Calculated properties

r²SCAN run on BaNiPdZn (space group R3m) finished: bulk modulus = 58 GPa
Eliashberg theory (on r²SCAN's linear response, with PBEsol's spin-orbit correction) run on TaNb2Sn (space group P4/mmm) finished: product of λ and the phonons' mean square energy in r2SCAN, with any correction for spin-orbit coupling = 137 meV², logarithmic mean energy of the phonons that couple in r2SCAN, with any correction for spin-orbit coupling = 16.5 meV
r²SCAN run on Sc4GaSnN (space group Cmcm) finished: plasma frequency = 1.05 eV, rms Fermi velocity = 3.05 ×10⁵ m/s, resistivity times mean free path = 148 ×10⁻¹⁶ Ω m², lowest plasma frequency = 0.87 eV, highest plasma frequency = 1.32 eV, resistivity times mean free path along best axis = 101 ×10⁻¹⁶ Ω m²
r²SCAN run on La2Mg15Al2 (space group R-3m) finished: interband ε2 (3 eV) = 11, interband ε2 (5 eV) = 1.9
vdW-DF-cx run on Sr2YAgSe4 (space group P2/m) finished: volume = 26.8 Å³/atom
HSE06 with spin–orbit coupling run on indium monotelluride (space group R3m), conduction electrons finished: Seebeck coefficient at 300 K (doping 1e+18 per cm³) = -430 μV/K, Seebeck coefficient at 300 K (doping 1e+19 per cm³) = -241 μV/K, Seebeck coefficient at 300 K (doping 1e+20 per cm³) = -89 μV/K, Seebeck coefficient at 300 K (doping 1e+21 per cm³) = -30 μV/K
HSE06 run on barium hexafluorophosphate (space group P1) finished: calculated layer band gap = 10.16 eV
r²SCAN run on La2Zr3Si4 (space group P21/c) finished: elastic constant (C11) = 182 GPa, elastic constant (C12) = 68.2 GPa, elastic constant (C13) = 57.1 GPa, elastic constant (C22) = 177 GPa, elastic constant (C23) = 57.2 GPa, elastic constant (C33) = 192 GPa